Computed values

## baddeleyite-type HfO2, Lu–W defect pair (LuHf–WHf)
PBE0 results
pairing energy (positive means attraction) for Lu_Hf^-1 + W_Hf^+2 -> (Lu_Hf–W_Hf)^+1: 0.59 eV
pairing energy (positive means attraction) for Lu_Hf^-1 + W_Hf^+1 -> (Lu_Hf–W_Hf)^0: 0.33 eV
pairing energy (positive means attraction) for Lu_Hf^-1 + W_Hf^0 -> (Lu_Hf–W_Hf)^-1: 0.09 eV
pairing energy (positive means attraction) for Lu_Hf^-1 + W_Hf^-1 -> (Lu_Hf–W_Hf)^-2: -0.26 eV